Calculated properties

With an independent-particle absorption spectrum (r2SCAN, shifted to HSE06's gap), we obtain for stannous oxide (SnO) (#202) a double refraction for 589 nm light of 0.000, a refractive index n (λ = 589 nm) of 1.88 and a computed optical absorption edge minus bandgap of 0.11 eV. As measured, SnO (P4/nmm) has a refractive index of 2.78 (at 589 nm).